Simulation summary

CsAgO (I4/mmm, tetragonal); SevenNet-0 (machine-learned potential); volume of the unit cell 685.3 Å³; number of formula units Z 8; volume per atom 28.55 Å³
Pb2ZrTiO6 (I4mm, tetragonal); MACE-MPA-0 (machine-learned potential); unit cell volume 283.7 Å³; number of atoms in the cell 20; volume per atom 14.18 Å³
AgIn2AsSe2 (I-4m2, tetragonal); r2SCAN+rVV10; volume of the unit cell (12 atoms) 334.1 Å³
Hf3Si3N8 (Imm2, orthorhombic); LDA; unit cell volume 304.1 Å³; number of atoms in the cell 28; volume per atom 10.86 Å³
ZrNbCN (R3m, rhombohedral); MACE-MPA-0 (machine-learned potential); volume of the unit cell (hexagonal axes, 12 atoms) 141.8 Å³
KAg2InCl6 (R-3, rhombohedral); PBEsol; unit cell volume (hexagonal axes, 30 atoms) 845.2 Å³
Rb3TeO4F (P-43m, cubic); r²SCAN; unit-cell volume 205.1 Å³; number of atoms in the cell 9
Cd2Mg2STe3 (P3m1, trigonal); HSE06; cell volume 253.6 Å³; number of atoms in the cell 8
Be3Zn2Se5 (R3m, rhombohedral); r²SCAN; cell volume V (hexagonal axes, 30 atoms) 582.2 Å³
SnO2 (I4/m, tetragonal); r²SCAN; unit cell volume (Z = 8) 363.9 Å³
Ba2Pb4TiO8 (I4/mmm, tetragonal); PBEsol; unit cell volume 539.5 Å³; number of formula units Z 2; volume per atom 17.98 Å³
AgAsO3 (R3m, rhombohedral); LDA (remark: doubtful: it relaxed to a cell whose proportions differ from the given one's by over 8%); cell volume (hexagonal axes, Z = 3) 154.0 Å³
Hf5Ta3N12 (I213); r²SCAN; unit cell volume 983.2 Å³; number of formula units Z 4; volume per atom 12.29 Å³
AlSb (Cmcm); PET-OMat-S (machine-learned potential); unit cell volume 197.4 Å³; number of atoms in the cell 8
CoSeS (P2_13, cubic); r²SCAN; cell volume V (Z = 4) 186.2 Å³
Hf4VS8Te2 (P3m1, trigonal); rVV10; unit-cell volume (Z = 1) 353.1 Å³; volume per atom 23.54 Å³
Eu3GaO6 (Cmc2_1, orthorhombic); r²SCAN; unit cell volume 563.6 Å³; number of atoms in the cell 40
PbSeS (Pmn2_1, orthorhombic); PET-OMat-S (machine-learned potential); volume of the unit cell (6 atoms) 184.6 Å³; volume per atom 30.76 Å³
CoAl2Si (P2_1/c, monoclinic); r²SCAN; unit cell volume 214.2 Å³; number of atoms in the cell 16
Cd5ZnS4TeSe (Pm, monoclinic); PBEsol; cell volume V 309.0 Å³; number of atoms in the cell 12
thiogallate-type CdAl2S4; LAK; unit-cell volume 326.9 Å³; number of atoms in the cell 14
PdSi (Pm-3m); rev-vdW-DF2; conventional cell volume (2 atoms) 28.46 Å³; volume per atom 14.23 Å³
ScGaN2 (P3m1); PET-OMAD-S (machine-learned potential); volume of the conventional unit cell 51.07 Å³; number of atoms in the cell 4
B6P (Cmcm); r²SCAN; volume of the unit cell (56 atoms) 489.4 Å³